DFT results

Compound, Symmetry, System, Method, Remark, Seebeck coefficient at 300 K (doping 1e+18 per cm³) [μV/K], Seebeck coefficient at 300 K (doping 1e+19 per cm³) [μV/K], Seebeck coefficient at 300 K (doping 1e+20 per cm³) [μV/K], Seebeck coefficient at 300 K (doping 1e+21 per cm³) [μV/K]
InSb2Se, "C2/m, no. 12", p-type carriers, r2SCAN with spin–orbit coupling, "The undoped crystal's own electrons and holes change the coefficient by 10 μV/K or more up to 10¹⁹ per cm³ at 300 K, up to 10²⁰ at 600 K and up to 10²⁰ at 900 K, and the second set's often at heavier doping and lower temperature too. Those values hang on the overlap, and on giving electrons and holes the same relaxation time. r2SCAN can close a real gap. HSE06 gives these bands a gap of 0.17 eV", 33, 91, 87, 18
CuGaSiSe4, "I-4, no. 82", electron carriers, r2SCAN with spin–orbit coupling, -, -319, -147, -79, -37